Computed values

La3 Sn2 Y1 [Ibam]
functional: DFT-r2SCAN
m(Y): 0.49 μB
m(Sn): -0.03 μB

C1 In1 Zr6 [R-3]
functional: DFT-r2SCAN
m(Zr): 0.06 μB